Computed values

| Formula | Method | Work of separation [J/m²] | Shortest distance across [Å] | Interface dipole [eV] |
|---|---|---|---|---|
| P63/mmc BaNiO3(11-20) on P4/nmm NaMgAs(001) | r2SCAN+rVV10 | 0.843 | 2.29 | 1.33 |